Computed values

HSEsol predicts that MgCd5Si6P12 [Pc] has a theoretical band gap including spin-orbit coupling of 2.29 eV, a crystallographic density Dx of 3.75 g/cc and a decomposition energy ΔEd (compound minus competing phases) of 2 meV/atom. r2SCAN meta-GGA predicts that wolframite-type GaNbO4 has a hull distance of 0.0 meV/atom, a cohesion energy of 6.00 eV per atom and a crystallographic density Dx of 5.91 g/cc. r²SCAN+rVV10 predicts that MgSiO2(CO3) [No. 4] has a magnetic moment of 0.00 μB per atom. CAM-B3LYP gives LaFeF6 [No. 225] (+1.6% biaxial strain parallel to (110), zero out-of-plane strain) (remark: without LO-TO splitting) a highest optical phonon frequency at Γ of 587 cm⁻¹. r²SCAN + SOC gives CrIr2Pt [No. 123] a Cr orbital moment for magnetization along the c axis of 0.058 μB, a Pt orbital moment for magnetization along the c axis of 0.055 μB and an orbital moment per Cr atom (M ∥ a) of 0.079 μB. HSE06 hybrid DFT predicts that Zn3Ga5 [No. 166] has a theoretical energy band gap of 0.00 eV. r2SCAN meta-GGA predicts that K2CaMg2Te4 [No. 12] (remark: doubtful) has a hole eff. mass (directional harmonic avg.) of 0.801 m₀. DFT-LDA predicts that La8Pt4Pd12Al15Ni [I-4m2] has a density of states N(E) averaged over approximately EF ± 0.4 eV of 0.731 states/eV per atom. r²SCAN+U predicts that Mg2FeNbO6 [No. 146] (evaluated at temperature T = 300 K) has a median mean free path of heat-carrying phonons of 46 nm, a v_median of heat-carrying phonons of 4.2 km/s and a median phonon scattering time for heat-carrying modes of 8.3 ps. r2SCAN meta-GGA gives beta-TaNO (+2% isotropic strain within the (001) plane) a lowest optical phonon frequency at Γ (imaginary shown as negative) of 116.6 cm⁻¹, an orientationally averaged electronic relative permittivity εr,∞ of 7.890 and a long-wavelength refractive index n∞ averaged over polarisation directions of 2.809. r2SCAN meta-GGA gives Zn8(NH2)8ClF7 [No. 1] an electronic contribution to the dielectric constant of 2.36, a minimum optical phonon frequency at q = 0 of 38 cm⁻¹, a frequency of the highest optical mode at the Γ point (LO–TO splitting included) of 3537 cm⁻¹ and an average polar-mode frequency ⟨ω⟩ of 151 cm⁻¹. r2SCAN meta-GGA gives low kalsilite (KAlSiO4) a single-crystal elastic constant C11 of 107 GPa, a single-crystal elastic constant C12 of 29.3 GPa, a single-crystal elastic constant C13 of 32.9 GPa, a single-crystal elastic constant C33 of 206 GPa and a single-crystal elastic constant C44 of 15.1 GPa. r²SCAN + SOC predicts that negative charge carriers (e⁻) in Cs(NH3)NH2 [No. 62] has a maximum power factor per unit relaxation time (PF/τ) at 300 K of 2.7 ×10¹⁰ W/(m K² s), a maximum power factor per unit relaxation time (PF/τ) at 600 K of 7.5 ×10¹⁰ W/(m K² s) and a maximum power factor per unit relaxation time (PF/τ) at 900 K of 14 ×10¹⁰ W/(m K² s). r2SCAN meta-GGA gives HfZrPd2Ag2In2 [No. 115] a Vzz at the Hf nucleus of 2.57 ×10²¹ V/m², a (Vxx − Vyy)/Vzz at the Hf site of 0.00, a magnitude of CQ(Hf) of 209 MHz, a highest-frequency Hf NQR line of 44.9 MHz, a Vzz at the Zr nucleus of 0.10 ×10²¹ V/m² and a (Vxx − Vyy)/Vzz at the Zr site of 0.00. SOGGA gives CoPtNi2Ge2 [No. 99] a density of states N(E) averaged over approximately EF ± 0.4 eV of 0.836 states/eV per atom. SCAN predicts that Mg4SSe3 [R3m] (remark: doubtful: it includes the strain energy of another functional's geometry) has a ΔHf of -1.49 eV per atom. r2SCAN meta-GGA predicts that Mg3Pd12Te [No. 123] has a CIE L* of 82, an a* value of 0.00, a b* (CIELAB color) of 0.00 and a CIELAB chroma C* of 0.00. r2SCAN meta-GGA gives Ni15PdZn4 [No. 123] a (ρλ)_max (worst transport axis) of 15.3 ×10⁻¹⁶ Ω m² and a transport spin polarisation of 44 %. r2SCAN meta-GGA gives Pt9AgIn2 [No. 123] a ⟨q_Bader⟩(Pt) of -0.30 e, a ⟨q_Bader⟩(Ag) of 0.34 e and a ⟨q_Bader⟩(In) of 1.17 e. r2SCAN meta-GGA predicts that non-crystalline In2O3-SnO2-SiO2 (molar ratio 37:43.8:19.2) (remark: a learned potential made the glass) has a total dielectric constant (electronic + ionic) of 13.266. r²SCAN with HSE06 band edges predicts that an interstitial hydrogen atom in Cu2CdSiSe3S [No. 8] (defect formation energy minimized over growth conditions) has a formation energy (EF = Eg/2) of 1.83 eV. r2SCAN meta-GGA gives Cr2CoNi6 [No. 69] a bulk modulus K of 178 GPa. r2SCAN meta-GGA gives non-crystalline Si0.38C0.13N0.29H0.2 (ρ = 2.526 g/cm³) (remark: a learned potential made the glass) a total dielectric constant (electronic + ionic) of 7.929. r2SCAN meta-GGA predicts that Mg2Ni3P [No. 166] has a shear modulus of 79.4 GPa, a Young's modulus of 201 GPa, a Poisson's coefficient ν of 0.27, a crystallographic density Dx of 5.61 g/cc, a bulk modulus B of 143 GPa and a universal anisotropy factor AU of 0.15. r²SCAN+rVV10 gives C6H9BrN2O6P2 [P-1] a single-crystal elastic constant C11 of 40.1 GPa, a single-crystal elastic constant C12 of 7.2 GPa, a single-crystal elastic constant C13 of 7.6 GPa, a single-crystal elastic constant C22 of 35.9 GPa, a single-crystal elastic constant C23 of 21.5 GPa and a single-crystal elastic constant C33 of 43.4 GPa. r²SCAN+U gives BaMn(SeO4)2 [No. 148] an isochoric specific heat capacity (298 K) of 0.469 J/(g K). HSE06 hybrid DFT gives chalcopyrite CdSnAs2 [I-42d] (-0.75% biaxial strain in the (110) plane) a theoretical energy band gap of 0.31 eV. Measurements on unstrained CdSnAs2 (chalcopyrite, I-42d) find a band gap of 0.26 eV (298 K). GGA-PBEsol predicts that chalcopyrite CuGaTe2 ([110] axis strained uniaxially by -3%) has a lowest optical phonon frequency at Γ (imaginary shown as negative) of 54.50 cm⁻¹. rVV10 predicts that PdGeS4 [No. 10] has a lowest optical phonon frequency at Γ (imaginary shown as negative) of 117.5 cm⁻¹. r²SCAN+U gives CuMnTeO6 [No. 7] a volume per atom of 10.3 Å³/atom. r2SCAN meta-GGA predicts that a sheet of TiS2 (+1% biaxial strain in its plane) has a conduction band minimum below the vacuum level of 5.74 eV. r2SCAN meta-GGA gives Li4GdBiO6 [No. 5] a Bi 6p electron count per atom (filled states) of 1.1, a centre of gravity of the occupied Bi 6p states with respect to the top of the valence band of -3.67 eV, an O 2p electron count per atom (filled states) of 5.1 and a centre of gravity of the occupied O 2p states with respect to the top of the valence band of -1.55 eV.